DFT results

Crystal  Method  Remark  Result
amorphous C53Si31O10H6 at 2.655 g/cm³  r2SCAN+rVV10  a learned potential made the glass; this method failed its lab check; its conductivities tend to be low  kAF (T = 100 K) 0.410 W m⁻¹ K⁻¹; kAF (T = 150 K) 0.648 W m⁻¹ K⁻¹; kAF (T = 200 K) 0.825 W m⁻¹ K⁻¹; kAF (T = 250 K) 0.953 W m⁻¹ K⁻¹; kAF (T = 400 K) 1.16 W m⁻¹ K⁻¹; kAF (T = 500 K) 1.23 W m⁻¹ K⁻¹
melt-quenched amorphous ZnO–In2O3–WO3 (79.1 mol% ZnO, 7 mol% In2O3, 13.9 mol% WO3)  r2SCAN+rVV10  a learned potential made the glass; this method failed its lab check; its conductivities tend to be low  kAF (T = 600 K) 0.762 W m⁻¹ K⁻¹
melt-quenched amorphous Ga8Se62S30 (at.%)  r2SCAN+rVV10  a learned potential made the glass; this method failed its lab check; its conductivities tend to be low  kAF (T = 600 K) 0.141 W m⁻¹ K⁻¹
melt-quenched amorphous Hf0.89Al0.11O1.75N0.13  r2SCAN+rVV10  a learned potential made the glass; this method failed its lab check; its conductivities tend to be low  kAF (T = 600 K) 1.00 W m⁻¹ K⁻¹
melt-quenched amorphous SiO2–CaO–Al2O3 (56.5 mol% SiO2, 30.5 mol% CaO, 13 mol% Al2O3)  r2SCAN+rVV10  a learned potential made the glass; this method failed its lab check; its conductivities tend to be low  kAF (T = 100 K) 0.454 W m⁻¹ K⁻¹; kAF (T = 150 K) 0.627 W m⁻¹ K⁻¹; kAF (T = 200 K) 0.743 W m⁻¹ K⁻¹; kAF (T = 250 K) 0.824 W m⁻¹ K⁻¹; kAF (T = 400 K) 0.962 W m⁻¹ K⁻¹; kAF (T = 500 K) 1.01 W m⁻¹ K⁻¹
melt-quenched amorphous ZrO2–SiO2–Y2O3 (53.4 mol% ZrO2, 33 mol% SiO2, 13.6 mol% Y2O3)  r2SCAN+rVV10  a learned potential made the glass; this method failed its lab check; its conductivities tend to be low  kAF (T = 600 K) 0.996 W m⁻¹ K⁻¹
melt-quenched amorphous La2O3–TeO2 (36.1 mol% La2O3, 63.9 mol% TeO2)  r2SCAN+rVV10  a learned potential made the glass; this method failed its lab check; its conductivities tend to be low  kAF (T = 100 K) 0.326 W m⁻¹ K⁻¹; kAF (T = 150 K) 0.412 W m⁻¹ K⁻¹; kAF (T = 200 K) 0.468 W m⁻¹ K⁻¹; kAF (T = 250 K) 0.506 W m⁻¹ K⁻¹; kAF (T = 400 K) 0.563 W m⁻¹ K⁻¹; kAF (T = 500 K) 0.581 W m⁻¹ K⁻¹
melt-quenched amorphous SiO2–ZrO2–Al2O3 (86.5 mol% SiO2, 9.4 mol% ZrO2, 4.2 mol% Al2O3)  r2SCAN+rVV10  a learned potential made the glass; the cells have voids; this method failed its lab check; its conductivities tend to be low  kAF (T = 100 K) 0.403 W m⁻¹ K⁻¹; kAF (T = 150 K) 0.553 W m⁻¹ K⁻¹; kAF (T = 200 K) 0.658 W m⁻¹ K⁻¹; kAF (T = 250 K) 0.735 W m⁻¹ K⁻¹; kAF (T = 400 K) 0.874 W m⁻¹ K⁻¹; kAF (T = 500 K) 0.925 W m⁻¹ K⁻¹
melt-quenched amorphous B61H23N16 (2.078 g/cc)  r2SCAN+rVV10  a learned potential made the glass; this method failed its lab check; its conductivities tend to be low  kAF (T = 600 K) 1.65 W m⁻¹ K⁻¹
melt-quenched amorphous SnO2-In2O3 (molar ratio 78:22)  r2SCAN+rVV10  a learned potential made the glass; this method failed its lab check; its conductivities tend to be low  kAF (T = 600 K) 0.893 W m⁻¹ K⁻¹
melt-quenched amorphous H7.1Si92.9 (2.4 g/cc)  r2SCAN+rVV10  a learned potential made the glass; this method failed its lab check; its conductivities tend to be low  kAF (T = 100 K) 0.436 W m⁻¹ K⁻¹; kAF (T = 150 K) 0.570 W m⁻¹ K⁻¹; kAF (T = 200 K) 0.648 W m⁻¹ K⁻¹; kAF (T = 250 K) 0.695 W m⁻¹ K⁻¹; kAF (T = 400 K) 0.757 W m⁻¹ K⁻¹; kAF (T = 500 K) 0.774 W m⁻¹ K⁻¹
melt-quenched amorphous Ge24Si26Te26Se24 (at.%)  r2SCAN+rVV10  a learned potential made the glass; this method failed its lab check; its conductivities tend to be low  kAF (T = 100 K) 0.136 W m⁻¹ K⁻¹; kAF (T = 150 K) 0.145 W m⁻¹ K⁻¹; kAF (T = 200 K) 0.149 W m⁻¹ K⁻¹; kAF (T = 250 K) 0.152 W m⁻¹ K⁻¹; kAF (T = 400 K) 0.154 W m⁻¹ K⁻¹; kAF (T = 500 K) 0.155 W m⁻¹ K⁻¹
melt-quenched amorphous As42Se58 (at.%)  r2SCAN+rVV10  a learned potential made the glass; this method failed its lab check; its conductivities tend to be low  kAF (T = 600 K) 0.156 W m⁻¹ K⁻¹
amorphous La61Al39 oxynitride with 49% N  r2SCAN+rVV10  a learned potential made the glass; this method failed its lab check; its conductivities tend to be low  kAF (T = 600 K) 0.822 W m⁻¹ K⁻¹
melt-quenched amorphous HfO2-ZrO2 (molar ratio 93:7)  r2SCAN+rVV10  a learned potential made the glass; this method failed its lab check; its conductivities tend to be low  kAF (T = 600 K) 1.04 W m⁻¹ K⁻¹
amorphous Ga78Sn22 oxide  r2SCAN+rVV10  a learned potential made the glass; this method failed its lab check; its conductivities tend to be low  kAF (T = 600 K) 0.991 W m⁻¹ K⁻¹